With r²SCAN+U, we obtain for VTlCl3 (space group No. 194) a magnetic moment of 0.00 μB/formula unit.
Calculations on ScOBr (space group Pmmn) with vdW-DF3-opt2 yield a net magnetic moment of 0.00 μB per formula unit.